Simulation summary

Calculations on a ScPd contact to Si(110) with r2SCAN yield an interfacial energy of 0.35 J/m^2. With r2SCAN, we obtain for Rb2ZrP2O8 (No. 147) a number of electrons in occupied 4p states per Rb atom of 6.0, an occupied Rb 4p band center relative to the valence band maximum of -8.57 eV, a number of electrons in occupied 4d states per Zr atom of 1.7, an occupied Zr 4d band center relative to the valence band maximum of -3.86 eV, a number of electrons in occupied 3p states per P atom of 1.0 and an occupied P 3p band center relative to the valence band maximum of -4.67 eV. With PET-OMAD-S (machine-learned potential), we obtain for La3Ge (No. 139) a volume of 27.6 Å³ per atom. With r2SCAN, we obtain for the (210) surface of ErPdP (Pnma) (ending in P over Er) a directionally averaged tensile surface stress of 1.2 N/m. With PBEsol+DMFT, we obtain for molybdenum(IV) sulfide (No. 186) a calculated energy band gap of 0.00 eV. With Boltzmann equation in r2SCAN+rVV10, we obtain for SnAu3KSi2Te6 (No. 146) an average relative linewidth ⟨Γ/ω⟩ at 300 K from the r2SCAN phonon Boltzmann equation of 36.13 %. With r2SCAN, we obtain for PdNi3La4 (No. 25) a La-5d N(EF) per eV per La atom of 0.84, a La-4f N(EF) per eV per La atom of 0.081, a Ni-3d N(EF) per eV per Ni atom of 0.27 and a Pd-4d N(EF) per eV per Pd atom of 0.10. Calculations on NiFeVSi (No. 216) with r2SCAN yield a V local moment of 0.66 μ_B.